BaPt<sub>2</sub>S<sub>3</sub> (P4<sub>1</sub>2<sub>1</sub>2, #92), vanadium-for-platinum substitution; r²SCAN with HSE06 band edges (remark: further charges may be stable); (2+/+) level relative to the valence band maximum 0.27 eV; (2+/+) level's depth below the conduction band minimum 1.81 eV; (+/0) level relative to the valence band maximum 0.68 eV; (+/0) level's depth below the conduction band minimum 1.39 eV; (0/-) level relative to the valence band maximum 1.83 eV; (0/-) level's depth below the conduction band minimum 0.24 eV
MgSeO<sub>3</sub> (Pnma, #62), oxygen self-interstitial (O<sub>i</sub>); r²SCAN with HSE06 band edges; (-/2-) level relative to the valence band maximum 3.60 eV; (-/2-) level's depth below the conduction band minimum 2.02 eV
CaSi(BO3)2 (R-3), interstitial O; r²SCAN with HSE06 band edges; (2+/+) level relative to the valence band maximum 0.60 eV; (2+/+) level's depth below the conduction band minimum 7.25 eV; (+/0) level relative to the valence band maximum 0.83 eV; (+/0) level's depth below the conduction band minimum 7.03 eV; (0/-) level relative to the valence band maximum 3.45 eV; (0/-) level's depth below the conduction band minimum 4.40 eV
AgZn<sub>2</sub>GaSe<sub>4</sub> (I-42m, #121), silver monovacancy (VAg); DD-RSH-CAM (remark: further charges may be stable); (+/-) level relative to the valence band maximum 0.38 eV; (+/-) level's depth below the conduction band minimum 2.00 eV
Mg<sub>3</sub>ZnO<sub>4</sub> (Pm-3m, #221), hydrogen interstitial (H<sub>i</sub>); DD-RSH-CAM; (+/-) level relative to the valence band maximum 5.17 eV; (+/-) level's depth below the conduction band minimum 1.00 eV
wurtzite-derived BeSiN<sub>2</sub>, aluminum-for-beryllium substitution (AlBe); HSE (remark: further charges may be stable); (+/-) level relative to the valence band maximum 5.59 eV; (+/-) level's depth below the conduction band minimum 0.91 eV
Re6Se7I4 (R3c), F on I's site, site 18b at 0.07 0.4 0.95; HSE; (0/-) level relative to the valence band maximum 2.15 eV; (0/-) level's depth below the conduction band minimum 0.34 eV
La6MoO12 (R-3), C on O's site, site 18f at 0.04 0.18 0.89; r²SCAN with HSE06 band edges; (4+/3+) level relative to the valence band maximum 1.07 eV; (4+/3+) level's depth below the conduction band minimum 2.65 eV; (3+/2+) level relative to the valence band maximum 1.47 eV; (3+/2+) level's depth below the conduction band minimum 2.25 eV; (2+/+) level relative to the valence band maximum 2.55 eV; (2+/+) level's depth below the conduction band minimum 1.17 eV
CsSbF<sub>6</sub> (R-3, #148), hydrogen interstitial (H<sub>i</sub>); r²SCAN with HSE06 band edges (remark: further charges may be stable); (+/0) level relative to the valence band maximum 5.56 eV; (+/0) level's depth below the conduction band minimum 2.29 eV; (0/-) level relative to the valence band maximum 5.89 eV; (0/-) level's depth below the conduction band minimum 1.96 eV
LiCl·H<sub>2</sub>O (Cmcm, #63), fluorine-for-oxygen substitution (FO); r²SCAN with HSE06 band edges; (+/-) level relative to the valence band maximum 3.24 eV; (+/-) level's depth below the conduction band minimum 3.70 eV
minrecordite CaZn(CO<sub>3</sub>)<sub>2</sub>, nitrogen-for-oxygen substitution (NO); HSE (remark: further charges may be stable); (0/-) level relative to the valence band maximum 2.86 eV; (0/-) level's depth below the conduction band minimum 3.32 eV
NdBi<sub>2</sub>O<sub>4</sub>I (P4/mmm, #123), tellurium-for-iodine substitution (TeI); r²SCAN with HSE06 band edges (remark: 4f levels left out); (0/-) level relative to the valence band maximum 1.19 eV; (0/-) level's depth below the conduction band minimum 0.86 eV
CuGa<sub>2</sub>AsSe<sub>2</sub> (I-4m2, #119), copper monovacancy (VCu); DD-RSH-CAM; (0/-) level relative to the valence band maximum 0.05 eV; (0/-) level's depth below the conduction band minimum 1.14 eV
Ca<sub>2</sub>Mg<sub>2</sub>GeSi (P4mm, #99), boron-for-silicon substitution (BSi); HSE; (0/-) level relative to the valence band maximum 0.01 eV; (0/-) level's depth below the conduction band minimum 0.48 eV
BiSnSbO<sub>6</sub> (P312, #149), oxygen monovacancy (VO); r²SCAN with HSE06 band edges (remark: further charges may be stable); (2+/0) level relative to the valence band maximum 1.50 eV; (2+/0) level's depth below the conduction band minimum 1.94 eV; (0/2-) level relative to the valence band maximum 2.99 eV; (0/2-) level's depth below the conduction band minimum 0.46 eV
CaCuP (P6<sub>3</sub>/mmc, #194), hydrogen interstitial (H<sub>i</sub>); r²SCAN with HSE06 band edges; (0/-) level relative to the valence band maximum 0.01 eV; (0/-) level's depth below the conduction band minimum 0.40 eV
Ba<sub>2</sub>Si<sub>5</sub>N<sub>8</sub> (Pmn2<sub>1</sub>, #31), nitrogen monovacancy (VN), site at 0 0.8 0.84, multiplicity 2, Wyckoff letter a; HSE; (2+/+) level relative to the valence band maximum 0.49 eV; (2+/+) level's depth below the conduction band minimum 3.64 eV; (+/0) level relative to the valence band maximum 3.06 eV; (+/0) level's depth below the conduction band minimum 1.07 eV; (0/-) level relative to the valence band maximum 3.39 eV; (0/-) level's depth below the conduction band minimum 0.74 eV
SrNb<sub>2</sub>O<sub>4</sub> (Pbcm, #57), chlorine-for-oxygen substitution (ClO), 4d site at (0.49, 0.65, 0.25); HSE (remark: further charges may be stable); (+/0) level relative to the valence band maximum 0.77 eV; (+/0) level's depth below the conduction band minimum 1.13 eV; (0/-) level relative to the valence band maximum 0.90 eV; (0/-) level's depth below the conduction band minimum 0.99 eV
monoclinic ZrO2 (P21/c), C on O's site next to N on O's site; HSE (remark: C_O–N_O(+7) may not be converged; a level of C_O–N_O may be missing); (7+/5+) level relative to the valence band maximum 0.43 eV; (7+/5+) level's depth below the conduction band minimum 4.77 eV
C4H5AgN2 (P21/c), H vacancy, site 4e at 0.16 0.48 0.11; r²SCAN+rVV10 with HSE06 band edges; (+/0) level relative to the valence band maximum 0.52 eV; (+/0) level's depth below the conduction band minimum 4.06 eV; (0/-) level relative to the valence band maximum 3.27 eV; (0/-) level's depth below the conduction band minimum 1.31 eV
Ba2P2S6 (P21/c), interstitial H; DD-RSH-CAM; (+/-) level relative to the valence band maximum 2.80 eV; (+/-) level's depth below the conduction band minimum 2.28 eV
ScSbSe<sub>3</sub> (P2<sub>1</sub>/m, #11), antimony self-interstitial (Sb<sub>i</sub>); r²SCAN+rVV10 with HSE06 band edges (remark: further charges may be stable); (3+/+) level relative to the valence band maximum 0.18 eV; (3+/+) level's depth below the conduction band minimum 0.95 eV; (+/-) level relative to the valence band maximum 0.63 eV; (+/-) level's depth below the conduction band minimum 0.51 eV
CuMgInTe<sub>3</sub> (Cm, #8), tin-for-indium substitution (SnIn); HSE; (+/0) level relative to the valence band maximum 0.87 eV; (+/0) level's depth below the conduction band minimum 0.55 eV; (0/-) level relative to the valence band maximum 1.14 eV; (0/-) level's depth below the conduction band minimum 0.28 eV
BaWO4 (P21/c), C on O's site, site 4e at 0.22 0.73 0.55; r²SCAN with HSE06 band edges (remark: further charges may be stable); (0/2-) level relative to the valence band maximum 3.53 eV; (0/2-) level's depth below the conduction band minimum 1.61 eV